Computed values

[HSE06 + spin-orbit coupling] Si3As4 in P-43m, hole carriers: Seebeck coefficient at 900 K (doping 1e+18 per cm³) = 407 μV/K, Seebeck coefficient at 900 K (doping 1e+19 per cm³) = 551 μV/K, Seebeck coefficient at 900 K (doping 1e+20 per cm³) = 361 μV/K, Seebeck coefficient at 900 K (doping 1e+21 per cm³) = 175 μV/K
[DFT-HSE06] BaY2O4 in Cmcm: electronic permittivity = 3.78, refractive index = 1.94, birefringence = 0.057, reflectance below the gap = 0.103, electronic polarisability = 12.7 Å³ per formula unit
[DFT-r2SCAN] Si2P2S in Imm2: bulk modulus = 49 GPa
[r2SCAN+rVV10 and r2SCAN] Ba2HfS4 in I4/mmm: strongest infrared line = 370 cm-1, strongest infrared line's intensity = 1603 km/mol, total infrared intensity = 5069 km/mol, highest polar longitudinal frequency = 427 cm-1